At the WC level, tetragonal Zn2VS4 [I-4, No. 82] (remark: another spin order may be lower) shows a magnetic moment of 1.00 μB per formula unit.

According to r²SCAN, orthorhombic Pd2Si (palladium silicide) [Pnma, No. 62] has a magnetic moment of 0.00 μB per formula unit.

At the r²SCAN+rVV10 level, cubic TlTaO3 [Fd-3m, No. 227] shows a magnetic moment of 0.00 μB per formula unit.

According to PBEsol+SOC, UNiSb2 [P4/nmm] (remark: doubtful; other calculations of this phase find no net moment) has a total spin moment of 1.14 μB per formula unit.

According to r²SCAN, hexagonal Co3ZnGa2 [P6/mmm, No. 191] (remark: the magnetic order is undecided) has a total magnetic moment per formula unit of 0.00 μB.

According to r²SCAN, ScAl3O6 [Pna21] has a net magnetic moment of 0.00 μB/formula unit.

According to r²SCAN, NbV3O10 [P21] has a net magnetic moment of 0.00 μB per formula unit.

At the r²SCAN+rVV10 level, orthorhombic Ca2HgAsP [Cmc21, No. 36] shows a total magnetic moment per formula unit of 0.00 μB.